Computed values

When Mg2Al (space group P-62m) is calculated with DFT-r2SCAN, the average volume of magnesium atoms by Bader partitioning is 8.1 Å3 and the average volume of aluminum atoms by Bader partitioning is 44.7 Å3.
We ran r²SCAN+rVV10 on ZrS2 (space group R-3m) and found that its average volume of zirconium atoms by Bader partitioning is 12.3 Å3 and its average volume of sulfur atoms by Bader partitioning is 28.5 Å3.
When monoclinic Mg13Mn (space group #12) is calculated with DFT-r2SCAN, the average volume of magnesium atoms by Bader partitioning is 16.6 Å3 and the average volume of manganese atoms by Bader partitioning is 81.4 Å3.
When monoclinic KHgPdF6 (space group #5) is calculated with DFT-r2SCAN, the average volume of potassium atoms by Bader partitioning is 20.8 Å3, the average volume of mercury atoms by Bader partitioning is 19.8 Å3, the average volume of palladium atoms by Bader partitioning is 12.5 Å3 and the average volume of fluorine atoms by Bader partitioning is 16.5 Å3.
We ran r²SCAN+rVV10 on C9H10ClN3O (space group P-1) and found that its average volume of carbon atoms by Bader partitioning is 8.2 Å3, its average volume of hydrogen atoms by Bader partitioning is 5.8 Å3, its average volume of oxygen atoms by Bader partitioning is 17.9 Å3, its average volume of nitrogen atoms by Bader partitioning is 13.1 Å3 and its average volume of chlorine atoms by Bader partitioning is 28.6 Å3.
We ran DFT-r2SCAN on cubic ScZn3 (space group #225) and found that its average volume of scandium atoms by Bader partitioning is 11.3 Å3 and its average volume of zinc atoms by Bader partitioning is 17.1 Å3.
We ran DFT-r2SCAN on cubic GdNiBi (space group #216) and found that its average volume of gadolinium atoms by Bader partitioning is 18.4 Å3, its average volume of nickel atoms by Bader partitioning is 17.6 Å3 and its average volume of bismuth atoms by Bader partitioning is 32.4 Å3.
We ran r²SCAN+rVV10 on NH4BAsO4F (space group Cc) and found that its average volume of nitrogen atoms by Bader partitioning is 14.1 Å3, its average volume of hydrogen atoms by Bader partitioning is 2.6 Å3, its average volume of boron atoms by Bader partitioning is 1.1 Å3, its average volume of arsenic atoms by Bader partitioning is 7.7 Å3, its average volume of oxygen atoms by Bader partitioning is 15.3 Å3 and its average volume of fluorine atoms by Bader partitioning is 15.0 Å3.
When Zr2PtGe2 (space group P4/mbm) is calculated with DFT-r2SCAN, the average volume of zirconium atoms by Bader partitioning is 14.7 Å3, the average volume of platinum atoms by Bader partitioning is 23.6 Å3 and the average volume of germanium atoms by Bader partitioning is 17.9 Å3.
When tetragonal Ca9In4N (space group #87) is calculated with DFT-r2SCAN, the average volume of calcium atoms by Bader partitioning is 17.3 Å3, the average volume of indium atoms by Bader partitioning is 59.8 Å3 and the average volume of nitrogen atoms by Bader partitioning is 20.7 Å3.
We ran DFT-r2SCAN on Mo2S3 (space group P21/m) and found that its average volume of molybdenum atoms by Bader partitioning is 12.9 Å3 and its average volume of sulfur atoms by Bader partitioning is 19.2 Å3.
We ran r²SCAN+rVV10 on monoclinic K3NpPu2Se6 (space group #12) and found that its average volume of potassium atoms by Bader partitioning is 21.5 Å3, its average volume of neptunium atoms by Bader partitioning is 22.3 Å3, its average volume of plutonium atoms by Bader partitioning is 21.9 Å3 and its average volume of selenium atoms by Bader partitioning is 38.5 Å3.
When Pd2PtSi (space group Fmmm) is calculated with DFT-r2SCAN, the average volume of palladium atoms by Bader partitioning is 15.1 Å3, the average volume of platinum atoms by Bader partitioning is 17.9 Å3 and the average volume of silicon atoms by Bader partitioning is 9.8 Å3.
We ran DFT-r2SCAN on Hf6Ru5Rh (space group Immm) and found that its average volume of hafnium atoms by Bader partitioning is 12.9 Å3, its average volume of ruthenium atoms by Bader partitioning is 20.9 Å3 and its average volume of rhodium atoms by Bader partitioning is 20.7 Å3.
We ran DFT-r2SCAN on MnP-type cobalt monophosphide and found that its average volume of cobalt atoms by Bader partitioning is 9.4 Å3 and its average volume of phosphorus atoms by Bader partitioning is 13.2 Å3.
When Ti4AuSiC2 (space group P-6m2) is calculated with DFT-r2SCAN, the average volume of titanium atoms by Bader partitioning is 9.2 Å3, the average volume of gold atoms by Bader partitioning is 23.6 Å3, the average volume of silicon atoms by Bader partitioning is 20.7 Å3 and the average volume of carbon atoms by Bader partitioning is 12.8 Å3.
We ran r²SCAN+rVV10 on monoclinic C5H5N6NaO (space group #14) and found that its average volume of sodium atoms by Bader partitioning is 8.9 Å3, its average volume of carbon atoms by Bader partitioning is 8.6 Å3, its average volume of oxygen atoms by Bader partitioning is 20.6 Å3, its average volume of nitrogen atoms by Bader partitioning is 14.1 Å3 and its average volume of hydrogen atoms by Bader partitioning is 4.5 Å3.
We ran DFT-r2SCAN on EuPdZn (space group Pnma) and found that its average volume of europium atoms by Bader partitioning is 20.0 Å3, its average volume of palladium atoms by Bader partitioning is 25.1 Å3 and its average volume of zinc atoms by Bader partitioning is 17.7 Å3.
We ran DFT-r2SCAN on hexagonal ZrN (zirconium mononitride) (space group #194) and found that its average volume of zirconium atoms by Bader partitioning is 12.1 Å3 and its average volume of nitrogen atoms by Bader partitioning is 12.1 Å3.
When Nb3Cr2Ru (space group P4/mmm) is calculated with DFT-r2SCAN, the average volume of niobium atoms by Bader partitioning is 14.9 Å3, the average volume of chromium atoms by Bader partitioning is 13.8 Å3 and the average volume of ruthenium atoms by Bader partitioning is 18.6 Å3.
When orthorhombic MnF4 (manganese(IV) fluoride) (space group #62) is calculated with r²SCAN+U+rVV10, the average volume of manganese atoms by Bader partitioning is 6.4 Å3 and the average volume of fluorine atoms by Bader partitioning is 13.8 Å3.
When rhombohedral Cs3K3HgCl8 (space group #166) is calculated with r²SCAN+rVV10, the average volume of cesium atoms by Bader partitioning is 38.1 Å3, the average volume of potassium atoms by Bader partitioning is 21.6 Å3, the average volume of mercury atoms by Bader partitioning is 20.4 Å3 and the average volume of chlorine atoms by Bader partitioning is 35.8 Å3.
When monoclinic CoRh5 (space group #10) is calculated with DFT-r2SCAN, the average volume of cobalt atoms by Bader partitioning is 10.4 Å3 and the average volume of rhodium atoms by Bader partitioning is 14.0 Å3.
We ran DFT-r2SCAN on Cu5Ge4 (space group C2) and found that its average volume of copper atoms by Bader partitioning is 12.3 Å3 and its average volume of germanium atoms by Bader partitioning is 17.7 Å3.
When monoclinic Cs2Cu3SnF12 (space group #14) is calculated with r²SCAN+U, the average volume of cesium atoms by Bader partitioning is 37.5 Å3, the average volume of copper atoms by Bader partitioning is 9.2 Å3, the average volume of tin atoms by Bader partitioning is 9.3 Å3 and the average volume of fluorine atoms by Bader partitioning is 15.0 Å3.
We ran DFT-r2SCAN on orthorhombic WCr2Al (space group #44) and found that its average volume of tungsten atoms by Bader partitioning is 20.8 Å3, its average volume of chromium atoms by Bader partitioning is 12.7 Å3 and its average volume of aluminum atoms by Bader partitioning is 9.1 Å3.
We ran r²SCAN+rVV10 on orthorhombic K2ZnI2Br2 (space group #40) and found that its average volume of potassium atoms by Bader partitioning is 22.6 Å3, its average volume of zinc atoms by Bader partitioning is 14.3 Å3, its average volume of iodine atoms by Bader partitioning is 52.4 Å3 and its average volume of bromine atoms by Bader partitioning is 40.0 Å3.
We ran r²SCAN+U+rVV10 on orthorhombic Cu2BCl6 (space group #72) and found that its average volume of copper atoms by Bader partitioning is 13.8 Å3, its average volume of boron atoms by Bader partitioning is 2.5 Å3 and its average volume of chlorine atoms by Bader partitioning is 29.1 Å3.
When La3NiZn2 (space group Pnma) is calculated with DFT-r2SCAN, the average volume of lanthanum atoms by Bader partitioning is 26.1 Å3, the average volume of nickel atoms by Bader partitioning is 20.7 Å3 and the average volume of zinc atoms by Bader partitioning is 26.5 Å3.
We ran DFT-r2SCAN on orthorhombic MoRu3 (space group #59) and found that its average volume of molybdenum atoms by Bader partitioning is 12.7 Å3 and its average volume of ruthenium atoms by Bader partitioning is 14.4 Å3.
We ran r²SCAN+rVV10 on cubic La6YS8 (space group #225) and found that its average volume of lanthanum atoms by Bader partitioning is 22.4 Å3, its average volume of yttrium atoms by Bader partitioning is 14.8 Å3 and its average volume of sulfur atoms by Bader partitioning is 30.6 Å3.
We ran DFT-r2SCAN on cubic V2Ni21B6 (space group #225) and found that its average volume of vanadium atoms by Bader partitioning is 9.8 Å3, its average volume of nickel atoms by Bader partitioning is 10.2 Å3 and its average volume of boron atoms by Bader partitioning is 7.0 Å3.